{"formula": "Hf₄N₃", "sg": "R3m, no. 160", "xc": "r2SCAN", "formation energy from the elements [eV atom⁻¹]": -1.64}
{"formula": "Sr₅Pd₂Ag", "sg": "Fmmm, no. 69", "case": "neutral V_Ag center, 32-atom supercell", "xc": "HSE06", "DOS near EF (about ±0.4 eV) [states/eV per atom]": 0.520}
{"formula": "HoPd3S4", "sg": "Pm-3n", "xc": "r2SCAN", "elastic stiffness C11 [GPa]": 175, "elastic stiffness C12 [GPa]": 89.4, "elastic stiffness C44 [GPa]": 20.9}
{"formula": "C₁₀H₄Ba₂O₉", "sg": "C2/c, no. 15", "xc": "r2SCAN+rVV10", "calculated band gap [eV]": 2.96}
{"formula": "Y₄Rh₉Ga₅", "sg": "R3̄m, no. 166", "xc": "r2SCAN", "formation energy from the elements [eV atom⁻¹]": -0.89}
{"formula": "SrCa4Mg", "sg": "P4/mmm", "xc": "MACE-MPA-0 (machine-learned potential)", "G_VRH [GPa]": 10.20, "Young's modulus (Voigt–Reuss–Hill average) [GPa]": 25.87, "second-order elastic constant C11 [GPa]": 32.98, "second-order elastic constant C12 [GPa]": 7.60, "second-order elastic constant C13 [GPa]": 15.89, "second-order elastic constant C33 [GPa]": 22.93}
{"formula": "InAl₂Sb₃", "sg": "Cmc2₁, no. 36", "xc": "r2SCAN+rVV10", "atomic volume [Å3/atom]": 30.8}
{"formula": "tetragonal Ruddlesden-Popper Sr3Hf2O7", "sg": "I4/mmm", "case": "(101) surface, ending in half a plane of Sr over O, Sr and O, from the bulk band edges", "xc": "r2SCAN", "E_vac − E_CBM [eV]": 0.08}